{"formula": "Cu2O", "sg": "Pn-3m", "xc": "SevenNet-0 (machine-learned potential)", "unit cell volume [Å³]": 78.49, "number of formula units Z": 2, "volume per atom [Å³]": 13.08}
{"formula": "Al4Ga3Sb7", "sg": "I-4m2", "xc": "LC-ωPBE", "unit cell volume [Å³]": 775.8, "number of atoms in the cell": 28}
{"formula": "AuNb", "sg": "P4/mmm", "xc": "DFT-PBEsol", "unit cell volume [Å³]": 33.91, "number of formula units Z": 1}
{"formula": "TiPb3O4", "sg": "Pm", "xc": "r2SCAN+U+rVV10", "unit cell volume [Å³]": 416.4, "number of formula units Z": 3}
{"formula": "W2TaTi", "sg": "Cmm2", "xc": "DFT-PBE", "unit cell volume [Å³]": 134.0, "number of formula units Z": 2}
{"formula": "NaPd3N", "sg": "Pm-3m", "xc": "DFT-r2SCAN", "unit cell volume (Z = 1) [Å³]": 72.00}
{"formula": "Ta3HfSi4", "sg": "Pmma", "xc": "MACE-MPA-0 (machine-learned potential)", "unit cell volume (Z = 2) [Å³]": 256.5, "volume per atom [Å³]": 16.03}
{"formula": "Rh2CaBaGe2", "sg": "P4mm", "xc": "PET-OMat-S (machine-learned potential)", "unit cell volume [Å³]": 147.3, "number of atoms in the cell": 6, "volume per atom [Å³]": 24.56}
{"formula": "GdRbS2", "sg": "P63/mmc", "xc": "MACE-MPA-0 (machine-learned potential)", "unit cell volume (8 atoms) [Å³]": 228.2}
{"formula": "Ir2ZrHfCa", "sg": "I-4m2", "xc": "DFT-HSE06", "unit cell volume (Z = 2) [Å³]": 221.6, "volume per atom [Å³]": 22.16}
{"formula": "cadmium chloride (CdCl2)", "sg": "P42/mnm", "xc": "DFT-PBE", "unit cell volume [Å³]": 162.2, "number of atoms in the cell": 6}
{"formula": "TaRbOF4", "sg": "C2/m", "xc": "r2SCAN+rVV10", "unit cell volume (Z = 2) [Å³]": 214.6}
{"formula": "Na2GeSnO4", "sg": "P-6m2", "xc": "DFT-PBE", "unit cell volume [Å³]": 120.2, "number of formula units Z": 1}
{"formula": "SnBi2S4", "sg": "Pnma", "xc": "DFT-HSE06", "unit cell volume [Å³]": 741.2, "number of formula units Z": 4}
{"formula": "CdTi2N2", "sg": "P4mm", "xc": "RPBE", "unit cell volume [Å³]": 86.20, "number of formula units Z": 1, "volume per atom [Å³]": 17.24}
{"formula": "titanium disulfide (TiS2)", "sg": "P-3m1", "xc": "DFT (LDA)", "unit cell volume (3 atoms) [Å³]": 51.68, "volume per atom [Å³]": 17.23}
{"formula": "Sn2Ag", "sg": "Fm-3m", "xc": "CHGNet 0.3.0 (machine-learned potential)", "unit cell volume [Å³]": 319.7, "number of atoms in the cell": 12, "volume per atom [Å³]": 26.64}
{"formula": "Zn3CdMgSe5", "sg": "R3m", "xc": "DFT-r2SCAN", "unit cell volume (hexagonal axes) [Å³]": 738.4, "number of formula units Z": 3, "volume per atom [Å³]": 24.61}
{"formula": "Co2LaGe2", "sg": "I4/mmm", "xc": "DFT-r2SCAN", "unit cell volume (Z = 2) [Å³]": 173.4, "volume per atom [Å³]": 17.34}
{"formula": "Li3GeS2Cl", "sg": "P21/m", "xc": "DFT-r2SCAN", "unit cell volume (Z = 2) [Å³]": 278.5}
{"formula": "Cu4PdHf", "sg": "F-43m", "xc": "MACE-MPA-0 (machine-learned potential)", "unit cell volume [Å³]": 328.0, "number of formula units Z": 4, "volume per atom [Å³]": 13.67}
{"formula": "CuCe2O4", "sg": "I4/mmm", "xc": "DFT-r2SCAN", "unit cell volume [Å³]": 186.7, "number of formula units Z": 2, "volume per atom [Å³]": 13.34}
{"formula": "half-Heusler PtTiGe", "xc": "DFT-r2SCAN", "unit cell volume [Å³]": 210.4, "number of atoms in the cell": 12}
{"formula": "cadmium selenide (CdSe)", "sg": "R-3m", "xc": "PET-OMat-S+D3(BJ) (machine-learned potential)", "unit cell volume (hexagonal axes) [Å³]": 322.7, "number of formula units Z": 6, "volume per atom [Å³]": 26.89}
{"formula": "PtNa2H6", "sg": "Fm-3m", "xc": "SevenNet-l3i5 (machine-learned potential)", "unit cell volume [Å³]": 397.4, "number of atoms in the cell": 36}
{"formula": "Sr2ZnN2", "sg": "C2/m", "xc": "r2SCAN+D3(BJ)", "unit cell volume [Å³]": 373.5, "number of formula units Z": 4}
{"formula": "pyrolusite (manganese dioxide)", "xc": "DFT-PBE", "remark": "not the ground state", "unit cell volume (6 atoms) [Å³]": 57.15}
{"formula": "Ba2PCl", "sg": "R-3m", "xc": "r2SCAN+rVV10", "unit cell volume (hexagonal axes) [Å³]": 417.5, "number of atoms in the cell": 12}
{"formula": "IrBO3", "sg": "P6322", "xc": "DFT-HSE06", "unit cell volume [Å³]": 92.40, "number of formula units Z": 2}
{"formula": "ZnPt2Pd", "sg": "P4/mmm", "xc": "DFT-r2SCAN", "unit cell volume (4 atoms) [Å³]": 58.52, "volume per atom [Å³]": 14.63}
{"formula": "ZnCaGe", "sg": "F-43m", "xc": "MS1", "unit cell volume (Z = 4) [Å³]": 266.2}
{"formula": "NiRu3GeSi3", "sg": "Pm", "xc": "DFT-PBEsol", "unit cell volume (8 atoms) [Å³]": 106.1}